DFT results

compound & space group & case & experiment & method & remark & result \\
\hline
Ba1 C1 Cl1 N1 S1 & No. 11 & electrons in the conduction band & - & r2SCAN + spin-orbit coupling & - & thermopower at 600 K for a doping level of 1e+18 cm⁻³ -711 μV/K; thermopower at 600 K for a doping level of 1e+19 cm⁻³ -512 μV/K; thermopower at 600 K for a doping level of 1e+20 cm⁻³ -317 μV/K; thermopower at 600 K for a doping level of 1e+21 cm⁻³ -137 μV/K \\
Cu1 Lu1 O2 & No. 194 & - & - & r2SCAN & - & G-modulus 39.5 GPa; E 108 GPa; Poisson coefficient 0.37; ρ 7.76 g/cm3; inverse volume compressibility 131 GPa; universal anisotropy index A^U 3.7 \\
LuCo3Be2 & P6/mmm & (11-20) surface & - & PBEsol & - & surface energy σ 2.53 J/m² \\
Pt4 Ta1 Zr1 & No. 12 & - & - & r2SCAN & - & elastic tensor component C44 121 GPa; elastic tensor component C55 86.8 GPa; elastic tensor component C66 94.6 GPa; elastic tensor component C15 16.6 GPa; elastic tensor component C25 -19.5 GPa; elastic tensor component C35 13.9 GPa \\
Be1 Cd2 S2 Se2 Zn1 & No. 6 & - & - & r2SCAN & - & effective mass of electrons 0.18 m₀ \\
Lu1 Mn2 O5 & No. 55 & - & - & r2SCAN+U and HSE06 & - & εs 13.8 \\
Cu1 O4 W1 & No. 2 & - & density = 7.5 g/cm³ (298 K) & r2SCAN+U & - & E above hull 47 meV atom⁻¹; ρ 7.09 g/cm3 \\
Pt3 S2 Se3 Te1 & No. 8 & 2D slab, layer number N = 1 & - & r2SCAN+D3(BJ) & doubtful & surface ionization energy 5.61 eV \\